DFT results

Cs3MnZn2F9 (P6_3/mmc) by PBE+U (remark: another spin order may be lower) -> magnetic moment 5.00 μB/formula unit
A-Nd2O3 by hybrid DFT (HSE06) (remark: 4f moments left out) -> magnetic moment 0.00 μB per formula unit
Mo2Fe2N (P4/mmm) by DFT-PBEsol (remark: another spin order may be lower) -> net moment per formula unit 0.97 μB
Co5MnO12 (C2/m) by DFT (r2SCAN) (remark: other calculations of this phase find no net moment) -> total spin moment per formula unit 8.00 μB
MnAgGa (P6_3/mmc) by DFT (r2SCAN) (remark: another spin order may be lower) -> net magnetisation 3.88 μB per formula unit
Na6PdSc2O7 (P-1) by r2SCAN+rVV10 -> net moment per formula unit 0.00 μB
CaH2P2O7 (C2/c) by DFT (r2SCAN) -> total magnetic moment 0.00 μB/formula unit
SnNb2O7 (Cc) by r2SCAN+rVV10 -> total spin moment per formula unit 0.00 μB
InAl3Sb4 (P-4m2) by r2SCAN+rVV10 -> total spin moment 0.00 μB/formula unit
Sc2CrO6 (C2/c) by DFT (r2SCAN) -> net magnetic moment 0.00 μB/formula unit
Mg3Zn2O5 (I4/mmm) by DFT (r2SCAN) -> total magnetization per formula unit 0.00 Bohr magnetons
CaFeSb2O6 (R3) by HSE12s (remark: another spin order may be lower) -> total magnetic moment per formula unit 4.0 μB